Computed values

monoclinic CuAsTe (P2₁/c) by rev-vdW-DF2 -> unit cell volume 291.5 Å³, number of atoms in the cell 12
monoclinic MnGeO₄ (P2₁/c) by DFT (r2SCAN) -> cell volume V 111.4 Å³, number of formula units Z 2
tetragonal Fe-Co-Ir compound FeCo₄Ir₁₅ (P4/mmm) by DFT (r2SCAN) -> unit cell volume (20 atoms) 271.8 Å³, volume per atom 13.59 Å³
tetragonal Si₂BAs (I4̄2d) by DFT (r2SCAN) -> unit cell volume (16 atoms) 259.5 Å³, volume per atom 16.22 Å³
HfWO4 (P4/nmm) by PET-OMat-S (machine-learned potential) -> cell volume 129.7 Å³, number of atoms in the cell 12, volume per atom 10.81 Å³
Sb2S3 (P-1) by rVV10 -> cell volume V 571.6 Å³, number of atoms in the cell 20
B1 tantalum monocarbide by BLYP -> unit-cell volume (Z = 4) 92.66 Å³, volume per atom 11.58 Å³
monoclinic Cu-Al compound CuAl₅ (C2/m) by MACE-MPA-0 (machine-learned potential) -> unit cell volume (12 atoms) 187.2 Å³, volume per atom 15.60 Å³
cubic platinum monogermanide (F4̄3m) by DFT-PBE -> volume of the conventional unit cell 178.1 Å³, number of formula units Z 4
triclinic C₁₁H₁₇FN₈O₃ (P1̄) by r2SCAN+rVV10 -> conventional cell volume (80 atoms) 691.2 Å³, volume per atom 8.640 Å³
hexagonal Mn₅Si₃ by optB86b-vdW -> volume of the unit cell 181.3 Å³, number of formula units Z 2, volume per atom 11.33 Å³
rhombohedral PbBrI (R3̄m) by r2SCAN+D3(BJ) -> volume of the conventional unit cell (hexagonal axes) 704.8 Å³, number of atoms in the cell 18
PbHfO3 (P4mm) by SevenNet-0 (machine-learned potential) -> conventional cell volume 72.77 Å³, number of atoms in the cell 5
C38-type manganese aluminum germanide by DFT (r2SCAN) -> unit cell volume (Z = 2) 89.00 Å³
monoclinic Ba₂ZnAsBi (P2₁/m) by SevenNet-0 (machine-learned potential) -> volume of the unit cell 375.7 Å³, number of atoms in the cell 10
tetragonal sodium beryllium arsenide NaBe₄As₃ (P4/mmm) by hybrid DFT (HSE06) -> volume of the unit cell (Z = 1) 130.3 Å³, volume per atom 16.29 Å³